Calculated properties

r2SCAN meta-GGA gives orthorhombic GaInSr2O5 in Cmc21 (at 600 K) an a-axis phonon thermal conductivity κph of 3.6 W/m-K, a lattice contribution to the b-axis thermal conductivity of 2.0 W/m-K and a lattice thermal conductivity along [001] of 1.8 W/m-K.

r2SCAN meta-GGA predicts that tetragonal BeZn2MgO4 in I-42m (at 300 K) has a lattice contribution to the thermal conductivity of 29 W/m-K, a lattice thermal conductivity κl in the absence of isotopic disorder of 31 W/m-K, a lattice thermal conductivity including grain-boundary scattering (100 nm grains) of 15 W/m-K, a phononic thermal diffusivity of 10 mm²/s, a volumetric specific heat at constant volume of 2.87 MJ/(m³ K) and a heat-capacity-weighted anharmonic linewidth (% of frequency) of 0.72.

r2SCAN meta-GGA predicts that Zn2Sn2AsP3 in C2 (at 600 K) has an a-axis phonon thermal conductivity κph of 12 W/m-K, a lattice contribution to the b-axis thermal conductivity of 11 W/m-K and a lattice thermal conductivity along [001] of 11 W/m-K.

r2SCAN+U gives cubic V2Si2O7 in Fd-3m (at 300 K) a lattice contribution to the thermal conductivity of 3.9 W/m-K, a lattice thermal conductivity κl in the absence of isotopic disorder of 4.0 W/m-K, a lattice thermal conductivity including grain-boundary scattering (100 nm grains) of 3.5 W/m-K, a phononic thermal diffusivity of 1.3 mm²/s, a volumetric specific heat at constant volume of 3.07 MJ/(m³ K) and a heat-capacity-weighted anharmonic linewidth (% of frequency) of 5.6.

r2SCAN meta-GGA gives NaDyS2 in R-3m (at 300 K) a lattice contribution to the thermal conductivity of 4.2 W/m-K, a lattice thermal conductivity κl in the absence of isotopic disorder of 4.2 W/m-K, a lattice thermal conductivity including grain-boundary scattering (100 nm grains) of 3.0 W/m-K, a phononic thermal diffusivity of 2.5 mm²/s, a volumetric specific heat at constant volume of 1.71 MJ/(m³ K) and a heat-capacity-weighted anharmonic linewidth (% of frequency) of 2.1.

r2SCAN+rVV10 predicts that monoclinic Ga2InSb3 in Cc (at 600 K) has an a-axis phonon thermal conductivity κph of 6.2 W/m-K, a lattice contribution to the b-axis thermal conductivity of 5.6 W/m-K and a lattice thermal conductivity along [001] of 5.9 W/m-K.

r2SCAN meta-GGA predicts that trigonal Zn2Cu2Ca3As4 in P-3m1 (at 300 K) has an a-axis phonon thermal conductivity κph of 4.9 W/m-K, a lattice contribution to the b-axis thermal conductivity of 4.9 W/m-K and a lattice thermal conductivity along [001] of 2.1 W/m-K.

r2SCAN+U gives tetragonal V2Ni2SrO8 in I41cd (at 300 K) a lattice contribution to the thermal conductivity of 2.0 W/m-K, a lattice thermal conductivity κl in the absence of isotopic disorder of 2.0 W/m-K, a lattice thermal conductivity including grain-boundary scattering (100 nm grains) of 1.7 W/m-K, a phononic thermal diffusivity of 0.78 mm²/s, a volumetric specific heat at constant volume of 2.62 MJ/(m³ K) and a heat-capacity-weighted anharmonic linewidth (% of frequency) of 2.5.

r2SCAN meta-GGA gives orthorhombic strontium metasilicate in Pna21 (at 600 K) an a-axis phonon thermal conductivity κph of 2.2 W/m-K, a lattice contribution to the b-axis thermal conductivity of 1.2 W/m-K and a lattice thermal conductivity along [001] of 2.6 W/m-K.

r2SCAN+rVV10 gives monoclinic ordered SnSe0.5S1.5 in Cm (at 300 K) an a-axis phonon thermal conductivity κph of 3.9 W/m-K, a lattice contribution to the b-axis thermal conductivity of 11 W/m-K and a lattice thermal conductivity along [001] of 12 W/m-K.

r2SCAN meta-GGA predicts that hexagonal strontium chloride phosphate in P63/m (at 300 K) has a lattice contribution to the thermal conductivity of 1.2 W/m-K, a lattice thermal conductivity κl in the absence of isotopic disorder of 1.2 W/m-K, a lattice thermal conductivity including grain-boundary scattering (100 nm grains) of 1.1 W/m-K, a phononic thermal diffusivity of 0.59 mm²/s and a volumetric specific heat at constant volume of 2.06 MJ/(m³ K).

r2SCAN+U gives monoclinic Mo2Ca3O7 in Cc (at 600 K) an a-axis phonon thermal conductivity κph of 2.6 W/m-K, a lattice contribution to the b-axis thermal conductivity of 2.9 W/m-K and a lattice thermal conductivity along [001] of 3.1 W/m-K.

r2SCAN+U predicts that triclinic NiZnP2O7 in P-1 (at 600 K) has an a-axis phonon thermal conductivity κph of 2.7 W/m-K, a lattice contribution to the b-axis thermal conductivity of 2.4 W/m-K and a lattice thermal conductivity along [001] of 1.9 W/m-K.

r2SCAN+U gives monoclinic W2CrLiO8 in C2/c (at 300 K) a lattice contribution to the thermal conductivity of 5.4 W/m-K, a lattice thermal conductivity κl in the absence of isotopic disorder of 5.5 W/m-K, a lattice thermal conductivity including grain-boundary scattering (100 nm grains) of 3.9 W/m-K, a phononic thermal diffusivity of 1.9 mm²/s, a volumetric specific heat at constant volume of 2.80 MJ/(m³ K) and a heat-capacity-weighted anharmonic linewidth (% of frequency) of 2.2.

r2SCAN+rVV10 predicts that triclinic GaInZnSe3S in P1 (at 300 K) has an a-axis phonon thermal conductivity κph of 5.8 W/m-K, a lattice contribution to the b-axis thermal conductivity of 6.1 W/m-K and a lattice thermal conductivity along [001] of 7.8 W/m-K.

r2SCAN meta-GGA predicts that rhombohedral barium orthoarsenate in R-3m (at 300 K) has a lattice contribution to the thermal conductivity of 1.4 W/m-K, a lattice thermal conductivity κl in the absence of isotopic disorder of 1.4 W/m-K, a lattice thermal conductivity including grain-boundary scattering (100 nm grains) of 1.2 W/m-K, a phononic thermal diffusivity of 0.70 mm²/s, a volumetric specific heat at constant volume of 2.06 MJ/(m³ K) and a heat-capacity-weighted anharmonic linewidth (% of frequency) of 4.9.

r2SCAN+rVV10 predicts that rhombohedral ordered Ba0.5Ca0.5Te in R-3m (at 600 K) has an a-axis phonon thermal conductivity κph of 2.0 W/m-K, a lattice contribution to the b-axis thermal conductivity of 2.0 W/m-K and a lattice thermal conductivity along [001] of 2.4 W/m-K.

r2SCAN meta-GGA gives orthorhombic calcium thioaluminate in Cccm (at 300 K) a lattice contribution to the thermal conductivity of 3.4 W/m-K, a lattice thermal conductivity κl in the absence of isotopic disorder of 3.4 W/m-K, a lattice thermal conductivity including grain-boundary scattering (100 nm grains) of 2.7 W/m-K, a phononic thermal diffusivity of 2.1 mm²/s, a volumetric specific heat at constant volume of 1.62 MJ/(m³ K) and a heat-capacity-weighted anharmonic linewidth (% of frequency) of 1.7.

r2SCAN+U predicts that orthorhombic Al2MnAsO8 in Cmmm (at 300 K) has an a-axis phonon thermal conductivity κph of 30 W/m-K, a lattice contribution to the b-axis thermal conductivity of 24 W/m-K and a lattice thermal conductivity along [001] of 43 W/m-K.

r2SCAN+rVV10 gives monoclinic ordered Mg0.5Cd0.5Te in Pm (at 300 K) a lattice contribution to the thermal conductivity of 2.2 W/m-K, a lattice thermal conductivity κl in the absence of isotopic disorder of 2.2 W/m-K, a lattice thermal conductivity including grain-boundary scattering (100 nm grains) of 1.3 W/m-K, a phononic thermal diffusivity of 1.9 mm²/s, a volumetric specific heat at constant volume of 1.16 MJ/(m³ K) and a heat-capacity-weighted anharmonic linewidth (% of frequency) of 2.0.

r2SCAN meta-GGA gives trigonal ordered Mg0.5Hg0.5S in P3m1 (at 300 K) a lattice contribution to the thermal conductivity of 3.5 W/m-K, a lattice thermal conductivity κl in the absence of isotopic disorder of 3.5 W/m-K, a lattice thermal conductivity including grain-boundary scattering (100 nm grains) of 2.6 W/m-K, a phononic thermal diffusivity of 2.2 mm²/s, a volumetric specific heat at constant volume of 1.55 MJ/(m³ K) and a heat-capacity-weighted anharmonic linewidth (% of frequency) of 3.7.

r2SCAN meta-GGA gives monoclinic SnPtSr2O6 in P21/c (at 300 K) an a-axis phonon thermal conductivity κph of 3.8 W/m-K, a lattice contribution to the b-axis thermal conductivity of 3.6 W/m-K and a lattice thermal conductivity along [001] of 3.9 W/m-K.

r2SCAN meta-GGA predicts that rhombohedral TaLi7O6 in R3 (at 300 K) has an a-axis phonon thermal conductivity κph of 3.4 W/m-K, a lattice contribution to the b-axis thermal conductivity of 3.4 W/m-K and a lattice thermal conductivity along [001] of 4.7 W/m-K.

r2SCAN meta-GGA gives SrMg2FeH8 in P-3m1 (at 300 K) an a-axis phonon thermal conductivity κph of 8.3 W/m-K, a lattice contribution to the b-axis thermal conductivity of 8.3 W/m-K and a lattice thermal conductivity along [001] of 4.8 W/m-K.